DFT results

1. Zn8S4Se3Te [No. 6]: r²SCAN+D4 volume of the conventional unit cell (16 atoms) 344.5 Å³, volume per atom 21.53 Å³
2. TiTe3 [P21/m]: r²SCAN+D3(BJ) volume of the conventional unit cell 216.5 Å³, number of formula units Z 2
3. Zr2ScRh3 [No. 71]: MACE-MPA-0 (machine-learned potential) volume of the conventional unit cell 215.5 Å³, number of atoms in the cell 12, volume per atom 17.96 Å³
4. Hf2NbSb [No. 123]: TPSS volume of the conventional unit cell 81.64 Å³, number of formula units Z 1